Crystal & Space group & Case & Theory & Result \\
\hline
Ruddlesden-Popper Ba2SnO4 & I4/mmm & -0.8% biaxial strain in the (001) plane & PBEsol & lowest zone-centre optic mode frequency (negative when imaginary) 89.25 1/cm; ε$_{∞}$ (isotropic average) 4.394; long-wavelength index of refraction (isotropic average) 2.096; birefringence (n$_{e}$ − n$_{o}$) 0.036 \\
Rb2LiGaF6 & Fm-3m & - & PBEsol & lowest zone-centre optic mode frequency (negative when imaginary) 104.3 1/cm; ε$_{∞}$ (isotropic average) 2.304; long-wavelength index of refraction (isotropic average) 1.518; birefringence (n$_{e}$ − n$_{o}$) 0.000 \\
Ta$_{3}$CrMo$_{2}$ & P4/mmm & - & r²SCAN & lowest zone-centre optic mode frequency (negative when imaginary) 63.30 1/cm \\
Na6OTe2 & Fm-3m & - & r²SCAN & lowest zone-centre optic mode frequency (negative when imaginary) 22.26 1/cm; ε$_{∞}$ (isotropic average) 4.766; long-wavelength index of refraction (isotropic average) 2.183; birefringence (n$_{e}$ − n$_{o}$) 0.000 \\
Cd$_{3}$S$_{2}$Se & P6$_{3}$mc & - & r²SCAN & lowest zone-centre optic mode frequency (negative when imaginary) 22.80 1/cm; isotropic average of the lattice thermal conductivity tensor at room temperature 8.130 W/m·K; lattice thermal conductivity in the c direction at room temperature 6.638 W/m·K; average lattice thermal conductivity of the isotopically pure crystal at room temperature 8.371 W/m·K \\
LiZn$_{2}$AlSe$_{4}$ & I$\bar{4}$ & - & optB88-vdW & lowest zone-centre optic mode frequency (negative when imaginary) 63.49 1/cm \\
LaPtPdIn & R3m & - & PET-OMat-S (machine-learned potential) & lowest zone-centre optic mode frequency (negative when imaginary) 69.15 1/cm \\
InGa$_{5}$PAs$_{5}$ & P3m1 & - & r²SCAN & lowest zone-centre optic mode frequency (negative when imaginary) 35.90 1/cm; isotropic average of the lattice thermal conductivity tensor at room temperature 19.61 W/m·K; phonon thermal conductivity perpendicular to the c-axis at room temperature 23.05 W/m·K; average lattice thermal conductivity of the isotopically pure crystal at room temperature 19.91 W/m·K \\
Al$_{2}$S$_{3}$ & C2/m & - & PET-OMat-S (machine-learned potential) & lowest zone-centre optic mode frequency (negative when imaginary) 81.22 1/cm \\
TaSe$_{2}$ & R$\bar{3}$m & ε$_{biax}$ = +1% in the (0001) plane & optB88-vdW & lowest zone-centre optic mode frequency (negative when imaginary) 139.6 1/cm \\
CuTl3P2Te2 & P-4m2 & - & PET-MAD-S 1.6 (machine-learned potential) & lowest zone-centre optic mode frequency (negative when imaginary) 31.99 1/cm; isotropic average of the lattice thermal conductivity tensor at room temperature 5.759 W/m·K; phonon thermal conductivity perpendicular to the c-axis at room temperature 6.220 W/m·K; lattice thermal conductivity in the c direction at room temperature 4.838 W/m·K; average lattice thermal conductivity of the isotopically pure crystal at room temperature 5.812 W/m·K \\
La3YBi4 & Cmmm & +4.5% shear strain between [100] and [001] & PET-OMat-S (machine-learned potential) & lowest zone-centre optic mode frequency (negative when imaginary) 43.53 1/cm \\
Ga$_{2}$Al$_{2}$B$_{3}$Sb$_{7}$ & I$\bar{4}$m2 & - & r²SCAN & lowest zone-centre optic mode frequency (negative when imaginary) 42.08 1/cm; isotropic average of the lattice thermal conductivity tensor at room temperature 28.20 W/m·K; phonon thermal conductivity perpendicular to the c-axis at room temperature 33.86 W/m·K; average lattice thermal conductivity of the isotopically pure crystal at room temperature 29.60 W/m·K \\
TiWSi & Pnma & - & r²SCAN & lowest zone-centre optic mode frequency (negative when imaginary) 111.6 1/cm \\
ordered In$_{0.5}$Al$_{0.5}$P$_{0.25}$Sb$_{0.25}$As$_{0.5}$ & Pm & - & PET-OMat-S (machine-learned potential) & lowest zone-centre optic mode frequency (negative when imaginary) 53.10 1/cm \\
YZrAl$_{4}$ & F$\bar{4}$3m & - & PET-MAD-S 1.6 (machine-learned potential) & lowest zone-centre optic mode frequency (negative when imaginary) 159.8 1/cm \\